{"compound": "CaAuP", "space_group": "P6_3/mmc", "method": "r²SCAN", "unit cell volume [Å³]": 125.1, "number of formula units Z": 2}
{"compound": "Ti2Nb2FeAl7", "space_group": "Imm2", "method": "GGA-PBEsol", "unit cell volume (24 atoms) [Å³]": 362.6, "volume per atom [Å³]": 15.11}
{"compound": "Ag2SiS3", "space_group": "Cc", "method": "PET-OMat-S (machine-learned potential)", "unit cell volume (Z = 4) [Å³]": 521.1, "volume per atom [Å³]": 21.71}
{"compound": "Mo2S2SeTe", "space_group": "P3m1", "method": "rev-vdW-DF2", "unit cell volume (6 atoms) [Å³]": 121.6}
{"compound": "Lu2RuO6", "space_group": "C2/c", "method": "r²SCAN", "unit cell volume [Å³]": 869.8, "number of formula units Z": 8}
{"compound": "KLi4Eu2Sb4", "space_group": "Immm", "method": "r²SCAN", "unit cell volume (22 atoms) [Å³]": 573.8, "volume per atom [Å³]": 26.08}
{"compound": "Si2Se", "space_group": "Pmmn", "method": "r²SCAN", "unit cell volume [Å³]": 137.9, "number of atoms in the cell": 6}
{"compound": "CoNi2Ga", "space_group": "P4/mmm", "method": "r²SCAN", "unit cell volume (4 atoms) [Å³]": 45.31}
{"compound": "Ti3Zn2O", "space_group": "P4_132", "method": "r²SCAN+rVV10", "unit cell volume (Z = 4) [Å³]": 312.5}
{"compound": "GdNi2Si3", "space_group": "P6/mmm", "method": "PET-OMat-S (machine-learned potential)", "unit cell volume (6 atoms) [Å³]": 85.94}
{"compound": "CaPdPO6", "space_group": "P312", "method": "GGA-PBEsol", "unit cell volume [Å³]": 102.0, "number of atoms in the cell": 9, "volume per atom [Å³]": 11.33}
{"compound": "AuAlS2", "space_group": "P3_221", "method": "r²SCAN+rVV10", "unit cell volume (12 atoms) [Å³]": 246.0}
{"compound": "Cd2Zn3S3Se2", "space_group": "R3m", "method": "GGA-PBEsol", "unit cell volume (hexagonal axes) [Å³]": 675.3, "number of formula units Z": 3, "volume per atom [Å³]": 22.51}
{"compound": "DyAsTe", "space_group": "Pnma", "method": "r²SCAN", "unit cell volume [Å³]": 302.9, "number of atoms in the cell": 12}
{"compound": "rock-salt YAs", "space_group": "Fm-3m", "method": "GGA-PBE", "unit cell volume [Å³]": 197.8, "number of formula units Z": 4}
{"compound": "Sc2AlN3", "space_group": "P-3m1", "method": "GGA-PBEsol", "unit cell volume [Å³]": 61.42, "number of formula units Z": 1, "volume per atom [Å³]": 10.24}